First-principles data

a-TiO2, Ca interstitial defect / HSE06 (remark: this method failed its lab check; a learned potential made the glass; the carrier often lies away from the defect) / SD of the (+2/+1) level above EV over sites 0.14 eV / SD of the (+1/0) level above EV over sites 0.12 eV
a-Zr2Al2O7, electrons trapped by the film itself / HSE06 (remark: this method failed its lab check; a learned potential made the glass) / SD of the (0/-1) level above EV over sites 0.18 eV / SD of the (-1/-2) level above EV over sites 0.28 eV / SD of the (0/-2) level above EV over sites 0.11 eV
a-Nb2O5, W substitutional on Nb / HSE06 (remark: this method failed its lab check; a learned potential made the glass; the carrier often lies away from the defect) / SD of the (0/-1) level above EV over sites 0.26 eV / SD of the (+1/-1) level above EV over sites 0.07 eV / SD of the (0/-2) level above EV over sites 0.15 eV / SD of the (+1/-2) level above EV over sites 0.06 eV
amorphous Si3N4, V on Si's site / HSE06 (remark: this method failed its lab check in oxides; a learned potential made the glass; the carrier often lies away from the defect) / SD of the (-1/-2) level above EV over sites 0.25 eV